Calculated properties

Calculations on ZnGeN2 (R3m) with PBEsol+D3(BJ) yield a cell volume (hexagonal axes) of 137.4 Å³ and a number of formula units Z of 3.
With PBE, we obtain for CrFeAs (P-62m) (remark: not the ground state) a conventional cell volume (9 atoms) of 116.6 Å³.
With rSCAN, we obtain for chalcopyrite MgSiP2 a unit cell volume of 331.5 Å³ and a number of formula units Z of 4.
Calculations on Hg3Zn2Te5 (I-4m2) with HSE06 yield a cell volume of 653.8 Å³, a number of formula units Z of 2 and a volume per atom of 32.69 Å³.
Calculations on Fe3NiB2 (Fmm2) with PBEsol yield a unit cell volume of 207.9 Å³, a number of atoms in the cell of 24 and a volume per atom of 8.661 Å³.
Calculations on Ta2Si2N5 (P-6m2) with r2SCAN+rVV10 yield a conventional cell volume (Z = 1) of 99.81 Å³.
Calculations on NaRuS3 (R-3) with r2SCAN yield a unit cell volume (hexagonal axes, Z = 6) of 626.1 Å³.
With r2SCAN+rVV10, we obtain for 2H-GaSb a unit cell volume (4 atoms) of 113.6 Å³.
Calculations on Ca2ScIr2 (Immm) with r2SCAN yield a unit-cell volume of 221.9 Å³ and a number of atoms in the cell of 10.
With SevenNet-0 (machine-learned potential), we obtain for Sc2TaVO8 (Amm2) a unit cell volume (Z = 2) of 340.0 Å³.
With LDA, we obtain for rock-salt RbBr (Fm-3m) a unit-cell volume of 296.8 Å³ and a number of atoms in the cell of 8.
Calculations on WReAl2 (P4mm) with r2SCAN yield a conventional cell volume of 58.64 Å³ and a number of formula units Z of 1.
With PBE, we obtain for LaYAlScO6 (R3) a unit cell volume (hexagonal axes) of 428.0 Å³ and a number of formula units Z of 3.
With r2SCAN+U, we obtain for Mg3Ni3MnO8 (C2/m) a cell volume (30 atoms) of 290.7 Å³.
With r2SCAN, we obtain for NaAlTe2 (I-42d) a unit-cell volume of 541.8 Å³ and a number of atoms in the cell of 16.
Calculations on LuTaN2O (Pmc2_1) with PBEsol yield a cell volume of 122.3 Å³ and a number of formula units Z of 2.